First-principles data

With r2SCAN+rVV10, we obtain for Rb1 Se1 Tl1 [P21/m] an average atomic basin volume of rubidium from Bader analysis of 29.7 Å3, an average atomic basin volume of thallium from Bader analysis of 38.1 Å3 and an average atomic basin volume of selenium from Bader analysis of 40.9 Å3. Calculations on Ba3 Mn1 O9 Pu2 [P-3m1] with r2SCAN+U yield an energy above hull (E_hull) of 28 meV atom⁻¹, a ρ of 7.85 g/cm^3 and a ΔHf (incl. SOC) of -3.162 eV atom⁻¹. With DFT-r2SCAN, we obtain for a dilute Al solute in ScZrN2 [P4/mmm] (remark: it replaces Sc; with a chemical potential of -3.49 eV for the replaced atom) a solution energy E_sol (elemental solute reference) of -0.56 eV. With r2SCAN+rVV10 with HSE06 band edges, we obtain for Br incorporated on the S sublattice in Al4 P6 S18 [C2] (4c site (0.08, 0.02, 0.76)) a no. of unpaired e⁻ (charge +1) of 0.00, a no. of unpaired e⁻ (charge 0) of 1 and a no. of unpaired e⁻ (charge -1) of 0.00. With r2SCAN+rVV10, we obtain for ordered Cd0.25Zn0.75Se [P-4m2] (evaluated at temperature T = 300 K) a median free path ℓ of the phonons that carry heat of 95 nm, a κ-weighted median phonon speed of 2.0 km s⁻¹ and a median relaxation time τ of the heat carriers of 49 ps. Calculations on Ca2 Cu1 Sb2 [Cmc21] with r2SCAN+rVV10 yield a minimum copper–antimony bond distance d_min of 2.63 angstrom, a minimum calcium–copper bond distance d_min of 3.04 angstrom and a minimum calcium–antimony bond distance d_min of 3.08 angstrom. Calculations on glassy Zr67Y33 with DFT-r2SCAN (remark: a learned potential made the glass; some cells are partly ordered) yield a ρKG(300 K) of 189 uOhm cm. Calculations on Ga1 Hg1 In1 P4 Sn1 [I-4] with r2SCAN+rVV10 yield a formation enthalpy of -0.21 eV atom⁻¹. With AMSET without the carriers' screening of phonons (r2SCAN's bands fitted to HSE06's, with spin-orbit coupling), we obtain for Ga4 Ge1 Sb2 Se1 [I-42m] a Fröhlich scattering fraction for holes in the impurity-free crystal at 600 K of 85 %, a thermoelectric power factor (PF) anisotropy ratio, best/worst axis, with hole doping optimized for the best axis (AMSET, T = 600 K) of 1.1, a p-type PF_max (AMSET, best axis, 600 K) of 35.0 μW/(cm K²), an AMSET electrical conductivity at 600 K for a hole concentration of 10¹⁹ cm⁻³ of 153 S/cm and a μp from AMSET at 600 K and 10¹⁹ holes/cm³ of 96 cm²/(V s). Calculations on electron carriers in As4 Hf2 Ni2 Pd2 Ti1 [Pm] with r2SCAN+SOC (remark: The undoped crystal's own electrons and holes change the coefficient by 10 μV/K or more up to 10²⁰ per cm³ at 300 K, up to 10²¹ at 600 K and up to 10²¹ at 900 K, and the second set's often at heavier doping and lower temperature too. Those values hang on the overlap, and on giving electrons and holes the same relaxation time. r2SCAN can close a real gap. HSE06 gives these bands no gap) yield a S (300 K, doping 1e+18 cm⁻³) of 0 μV/K, a S (300 K, doping 1e+19 cm⁻³) of -1 μV/K, a S (300 K, doping 1e+20 cm⁻³) of -11 μV/K and a S (300 K, doping 1e+21 cm⁻³) of -55 μV/K. With DFT-r2SCAN, we obtain for Ta5 Tc3 [P4/mmm] a lightness in the CIE L*a*b* color space of 81, an a* of 0.00, a CIELAB b* (+ yellow, − blue) of 0.00 and a C* (CIELAB color) of 0.00. Calculations on HfPd5Ag2 [I4/mmm] with DFT-r2SCAN yield an absorption cross section per particle volume (C_abs/V) for a small sphere immersed in water, 400 to 700 nm of 12 μm²/μm³ and an absorption cross section per particle volume (C_abs/V) for a small sphere immersed in water, 700 to 1350 nm of 4.0 μm²/μm³.